| compound | space group | system | functional | remark | Seebeck coefficient at 300 K (doping 1e+18 per cm³) [μV/K] | Seebeck coefficient at 300 K (doping 1e+19 per cm³) [μV/K] | Seebeck coefficient at 300 K (doping 1e+20 per cm³) [μV/K] | Seebeck coefficient at 300 K (doping 1e+21 per cm³) [μV/K] |
|---|---|---|---|---|---|---|---|---|
| YbGa2 | P63/mmc | holes | r2SCAN+SOC | The undoped crystal's own electrons and holes change the coefficient by 10 μV/K or more up to 10²¹ per cm³ at 300 K, up to 10²¹ at 600 K and up to 10²¹ at 900 K, and the second set's often at heavier doping and lower temperature too. Those values, of which some even have their sign reversed, hang on the overlap, and on giving electrons and holes the same relaxation time. r2SCAN can close a real gap | -59 | -59 | -60 | -68 |
| C6H8BKN4 | Cmc2_1 | electrons in the conduction band | HSE06+SOC | - | -582 | -384 | -195 | -52 |